Crystal  Symmetry  Method  Result
tetragonal Ca₂Sc₂Sn₂O  I4/mmm  r2SCAN  magnitude of the O quadrupole coupling constant 0.110 MHz; highest zero-field quadrupole resonance frequency of the O nuclei 0.033 MHz
monoclinic SrLaCoRuO₆  Pc  r²SCAN+U  magnitude of the La quadrupole coupling constant 48.1 MHz; highest zero-field quadrupole resonance frequency of the La nuclei 10.1 MHz; V_zz at the Co nucleus 9.06 ×10²¹ V/m²; η_Q(Co) 0.33; magnitude of the Co quadrupole coupling constant 92.0 MHz; highest zero-field quadrupole resonance frequency of the Co nuclei 19.5 MHz
monoclinic Y₆GeAs₂Te₃  C2/m  r²SCAN+rVV10  magnitude of the As quadrupole coupling constant 7.40 MHz; highest zero-field quadrupole resonance frequency of the As nuclei 3.70 MHz
hexagonal lanthanum aluminum germanide (LaAlGe)  P6₃/mmc  r2SCAN  magnitude of the Al quadrupole coupling constant 3.46 MHz; highest zero-field quadrupole resonance frequency of the Al nuclei 1.04 MHz; V_zz at the Ge nucleus -1.95 ×10²¹ V/m²; η_Q(Ge) 0.00; magnitude of the Ge quadrupole coupling constant 9.22 MHz; highest zero-field quadrupole resonance frequency of the Ge nuclei 1.54 MHz
rhombohedral Cs₂Co₃FeF₁₂  R3̄m  r²SCAN+U  magnitude of the Co quadrupole coupling constant 113 MHz; highest zero-field quadrupole resonance frequency of the Co nuclei 22.8 MHz; V_zz at the Fe nucleus 0.67 ×10²¹ V/m²; η_Q(Fe) 0.00
orthorhombic CoNi₃As₂  Ibam  r2SCAN  magnitude of the As quadrupole coupling constant 64.3 MHz; highest zero-field quadrupole resonance frequency of the As nuclei 32.3 MHz
monoclinic K₂NaInCl₄  P2/m  r²SCAN+rVV10  magnitude of the In quadrupole coupling constant 26.1 MHz; highest zero-field quadrupole resonance frequency of the In nuclei 4.30 MHz
orthorhombic NbPdPt  Imm2  r2SCAN  magnitude of the Pd quadrupole coupling constant 64.2 MHz; highest zero-field quadrupole resonance frequency of the Pd nuclei 18.7 MHz
ScPd8Sb2  C2/m  r2SCAN  magnitude of the Sb quadrupole coupling constant 114 MHz; highest zero-field quadrupole resonance frequency of the Sb nuclei 32.7 MHz
monoclinic MnNiAs₄  P2/m  r2SCAN  magnitude of the Ni quadrupole coupling constant 4.17 MHz; highest zero-field quadrupole resonance frequency of the Ni nuclei 2.20 MHz
hexagonal ScZnSn  P6₃/mmc  r2SCAN  magnitude of the Zn quadrupole coupling constant 8.42 MHz; highest zero-field quadrupole resonance frequency of the Zn nuclei 2.53 MHz; V_zz at the Sn nucleus 2.74 ×10²¹ V/m²; η_Q(Sn) 0.00
rhombohedral Sr₃NiRhO₆  R3̄c  r²SCAN+U  magnitude of the O quadrupole coupling constant 4.25 MHz; highest zero-field quadrupole resonance frequency of the O nuclei 1.14 MHz
C12H20N12Na2NiO18  P-1  r²SCAN+rVV10  magnitude of the Ni quadrupole coupling constant 90.5 MHz; highest zero-field quadrupole resonance frequency of the Ni nuclei 45.6 MHz
RbNiIrCl6  P312  r²SCAN+U+rVV10  magnitude of the Ni quadrupole coupling constant 2.65 MHz; highest zero-field quadrupole resonance frequency of the Ni nuclei 1.32 MHz; V_zz at the Cl nucleus 16.5 ×10²¹ V/m²; η_Q(Cl) 0.86; magnitude of the Cl quadrupole coupling constant 32.5 MHz; highest zero-field quadrupole resonance frequency of the Cl nuclei 18.1 MHz
monoclinic ScZrGaAl  P2/m  r2SCAN  magnitude of the Zr quadrupole coupling constant 16.8 MHz; highest zero-field quadrupole resonance frequency of the Zr nuclei 4.86 MHz; V_zz at the Ga nucleus -8.06 ×10²¹ V/m²; η_Q(Ga) 0.15; magnitude of the Ga quadrupole coupling constant 33.3 MHz; highest zero-field quadrupole resonance frequency of the Ga nuclei 16.7 MHz
monoclinic NaBiSi₂O₆  C2/c  r2SCAN  magnitude of the Bi quadrupole coupling constant 326 MHz; highest zero-field quadrupole resonance frequency of the Bi nuclei 50.6 MHz; V_zz at the Si nucleus -3.46 ×10²¹ V/m²; η_Q(Si) 0.46
SrNi2Pt  R-3m  r2SCAN  magnitude of the Ni quadrupole coupling constant 14.0 MHz; highest zero-field quadrupole resonance frequency of the Ni nuclei 7.01 MHz
V5GeB2  I4/mcm  r2SCAN  magnitude of the B quadrupole coupling constant 0.454 MHz; highest zero-field quadrupole resonance frequency of the B nuclei 0.227 MHz
orthorhombic Bi₂MoSbO₈  Cmmm  r²SCAN+U  magnitude of the Mo quadrupole coupling constant 11.0 MHz; highest zero-field quadrupole resonance frequency of the Mo nuclei 3.08 MHz; V_zz at the Sb nucleus 9.08 ×10²¹ V/m²; η_Q(Sb) 0.87; magnitude of the Sb quadrupole coupling constant 119 MHz; highest zero-field quadrupole resonance frequency of the Sb nuclei 32.2 MHz
orthorhombic BaSr₂Ir  Cmcm  r²SCAN+rVV10  magnitude of the Sr quadrupole coupling constant 21.9 MHz; highest zero-field quadrupole resonance frequency of the Sr nuclei 3.65 MHz
tetragonal Sr₂RuCuN  P4/mmm  r2SCAN  magnitude of the Ru quadrupole coupling constant 244 MHz; highest zero-field quadrupole resonance frequency of the Ru nuclei 73.3 MHz; V_zz at the Cu nucleus 0.99 ×10²¹ V/m²; η_Q(Cu) 0.00; magnitude of the Cu quadrupole coupling constant 5.26 MHz; highest zero-field quadrupole resonance frequency of the Cu nuclei 2.63 MHz
MgAs2Se4  R-3m  r²SCAN+rVV10  magnitude of the As quadrupole coupling constant 1.49 MHz; highest zero-field quadrupole resonance frequency of the As nuclei 0.747 MHz
tetragonal Ca₂MgAu₇  P4̄m2  r2SCAN  magnitude of the Mg quadrupole coupling constant 3.63 MHz; highest zero-field quadrupole resonance frequency of the Mg nuclei 1.09 MHz
rhombohedral Co₃NiSb₁₂  R3̄  r2SCAN  magnitude of the Ni quadrupole coupling constant 6.49 MHz; highest zero-field quadrupole resonance frequency of the Ni nuclei 3.24 MHz
rhombohedral Na₄Sc₃CrSe₈  R3̄m  r2SCAN  magnitude of the Cr quadrupole coupling constant 1.74 MHz; highest zero-field quadrupole resonance frequency of the Cr nuclei 0.868 MHz
cubic Sr₁₂Ga₆Sn  Im3̄  r2SCAN  magnitude of the Ga quadrupole coupling constant 22.8 MHz; highest zero-field quadrupole resonance frequency of the Ga nuclei 11.6 MHz; V_zz at the Sn nucleus 0.00 ×10²¹ V/m²
monoclinic KBaCuH₄  P2₁/m  r2SCAN  magnitude of the Ba quadrupole coupling constant 30.8 MHz; highest zero-field quadrupole resonance frequency of the Ba nuclei 16.5 MHz; V_zz at the Cu nucleus -2.65 ×10²¹ V/m²; η_Q(Cu) 0.42; magnitude of the Cu quadrupole coupling constant 14.1 MHz; highest zero-field quadrupole resonance frequency of the Cu nuclei 7.24 MHz
InS  P63/mmc  r²SCAN+rVV10  magnitude of the S quadrupole coupling constant 7.46 MHz; highest zero-field quadrupole resonance frequency of the S nuclei 3.73 MHz
Co6Pt12Cu  R-3  r2SCAN  magnitude of the Cu quadrupole coupling constant 3.89 MHz; highest zero-field quadrupole resonance frequency of the Cu nuclei 1.94 MHz
hexagonal Ti₄InGaN₂  P6̄m2  r2SCAN  magnitude of the Ga quadrupole coupling constant 61.4 MHz; highest zero-field quadrupole resonance frequency of the Ga nuclei 30.7 MHz; V_zz at the N nucleus 0.09 ×10²¹ V/m²; η_Q(N) 0.00; magnitude of the N quadrupole coupling constant 0.044 MHz; highest zero-field quadrupole resonance frequency of the N nuclei 0.033 MHz
Ca2Cr2O7  C2/m  r²SCAN+U  magnitude of the Cr quadrupole coupling constant 12.3 MHz; highest zero-field quadrupole resonance frequency of the Cr nuclei 6.65 MHz
tetragonal CaSc₂Mg₃  P4/mmm  r2SCAN  magnitude of the Sc quadrupole coupling constant 5.62 MHz; highest zero-field quadrupole resonance frequency of the Sc nuclei 1.21 MHz